According to r²SCAN, hexagonal Fe$_3$Ni$_{13}$ [P$\bar{6}$m2] has a unit cell volume of 172.2 Å³ and a number of formula units Z of 1.
According to GGA-PBEsol, KZnInH6 [P-6m2] has a unit cell volume of 133.9 Å³, a number of formula units Z of 1 and a volume per atom of 14.88 Å³.
According to GGA-PBE, Mg2ZnPd [Fm-3m] has a unit cell volume (16 atoms) of 269.4 Å³.
According to HISS, hexagonal Ti$_5$C$_2$N$_3$ [P$\bar{6}$m2] has a unit cell volume of 98.58 Å³, a number of formula units Z of 1 and a volume per atom of 9.858 Å³.
At the LDA level, rhombohedral SiGe [R$\bar{3}$m] shows a unit cell volume (hexagonal axes) of 247.2 Å³ and a number of formula units Z of 6.
At the MACE-MPA-0 (machine-learned potential) level, pyrite-type ZnS$_2$ shows a unit cell volume of 219.9 Å³ and a number of formula units Z of 4.
According to GGA-PBEsol, tetragonal Ti$_2$PdNi$_3$Al$_2$ [P$\bar{4}$m2] has a unit cell volume of 104.0 Å³ and a number of atoms in the cell of 8.
According to EAM (force field), Ti [P6/mmm] has a unit cell volume (3 atoms) of 54.32 Å³.
At the r2SCAN+rVV10 level, hexagonal YbRhSn [P$\bar{6}$2m] shows a unit cell volume (Z = 3) of 184.2 Å³ and a volume per atom of 20.47 Å³.
According to r²SCAN, Hf2ZnAl3 [P63/mmc] has a unit cell volume (12 atoms) of 201.7 Å³ and a volume per atom of 16.81 Å³.
At the LDA level, rhombohedral Nb$_2$AgC [R$\bar{3}$m] shows a unit cell volume (hexagonal axes, 12 atoms) of 174.6 Å³.
According to MACE-MPA-0 (machine-learned potential), rhombohedral Hg$_2$SeTe [R3m] has a unit cell volume (hexagonal axes) of 409.3 Å³ and a number of formula units Z of 3.
At the r²SCAN level, TlTiSbO6 [P312] shows a unit cell volume (9 atoms) of 110.4 Å³.
At the PET-OMat-S (machine-learned potential) level, HfTi5C6 [P-3m1] shows a unit cell volume of 127.4 Å³ and a number of formula units Z of 1.
According to GGA-PBEsol, orthorhombic TiV$_2$Si$_6$ [C222] has a unit cell volume of 232.0 Å³ and a number of formula units Z of 2.
According to AFQMC, zinc-blende CdTe has a unit cell volume of 274.6 Å³ and a number of atoms in the cell of 8.
At the MACE-MPA-0 (machine-learned potential) level, trigonal RhAl [P3m1] shows a unit cell volume (Z = 2) of 58.33 Å³.
According to r2SCAN+D3(BJ)+SOC, Nb6WAl [Pm-3] has a unit cell volume of 138.0 Å³ and a number of formula units Z of 1.
At the BEEF-vdW level, tetragonal IrCu$_8$ [I4/mmm] shows a unit cell volume of 226.7 Å³, a number of formula units Z of 2 and a volume per atom of 12.59 Å³.
According to r2SCAN+U, CuNiCoO4 [Imma] has a unit cell volume (Z = 4) of 265.7 Å³.
According to r²SCAN, monoclinic K$_4$Ba$_3$PaO$_8$ [C2/m] has a unit cell volume of 632.0 Å³, a number of formula units Z of 2 and a volume per atom of 19.75 Å³.
At the GGA-PBEsol level, rhombohedral KRhF$_6$ [R$\bar{3}$] shows a unit cell volume (hexagonal axes) of 347.9 Å³ and a number of formula units Z of 3.
At the r²SCAN level, monoclinic Li$_6$CuN$_3$ [P2/c] shows a unit cell volume (Z = 2) of 247.8 Å³.
According to r²SCAN, tetragonal Cu$_4$Ga [I$\bar{4}$2m] has a unit cell volume (Z = 2) of 137.4 Å³.